Formula, Space group, System, Theory, Remark, Result, lab value
amorphous 71ZnO·15.5In2O3·13.5Ga2O3, -, -, r2SCAN+rVV10, a learned potential made the glass, mass density ρ_m 5.777 g/cm³; modulus of elasticity in tension 96.6 GPa; average coordination number of the cations 4.49; average bond distance 2.010 angstrom; ΔE_f -1.70 eV atom⁻¹, -
ZrNbIr6, P4/mmm, -, r²SCAN, -, absorptive part of the interband relative permittivity at 0.5 eV 40; absorptive part of the interband relative permittivity at 0.75 eV 27; absorptive part of the interband relative permittivity at 1 eV 34; absorptive part of the interband relative permittivity at 1.25 eV 37; absorptive part of the interband relative permittivity at 1.5 eV 24; absorptive part of the interband relative permittivity at 2 eV 26, -
TcCs2OF5, I4mm, -, r²SCAN, -, valence band edge splitting ΔE_v between spin channels 2.77 eV; energy separation between the spin-up and spin-down conduction band minima 0.77 eV, -
LiI, P-3m1, +0.5% uniaxial strain along [1-100], vdW-DF2, -, computed band gap 3.84 eV, "unstrained LiI (rock salt, Fm-3m): band gap 6.1 eV (mostly low-temperature values)"
Ga2V6P, P-62m, -, r²SCAN, -, net magnetic moment μ 0.00 μB per atom, -
HgNa2O2, I4/mmm, -, HSE06, -, "computed direct gap E_g^dir 3.04 eV; computed band gap with SOC 2.88 eV; computed direct gap E_g,dir with spin-orbit coupling included 3.01 eV", -
Zn2AuY, Cmcm, -, r²SCAN, -, absorptive part of the interband relative permittivity at 3 eV 12; absorptive part of the interband relative permittivity at 5 eV 7.1, -
GaAgZr2, Pmm2, -, TM, doubtful: it includes the strain energy of another functional's geometry, ΔE_f -0.32 eV atom⁻¹, -
tetragonal Sn(100) on top of tetragonal InBi(102), -, -, r2SCAN+rVV10, -, work of separation 0.546 J m-2; shortest nearest-neighbor distance across the interface 2.91 angstrom; ΔΦ (Sn relative to InBi) -0.0492 eV, -
Rb3Ti3O20P5, Pca2_1, -, PBE0, -, ΔE_f -2.67 eV atom⁻¹, -
GaAg2Ca3, P4/mmm, -1% biaxial strain in the (100) plane, r²SCAN, -, volume 24.4 Å3/atom, -
ice XI (H2O), -, -, r2SCAN+rVV10, -, H–O nearest-neighbor distance 0.99 angstrom, -